[r2SCAN] Ca₂CuTeO₆ in P2₁/c, no. 14: total magnetic moment per atom = 0.00 μB/atom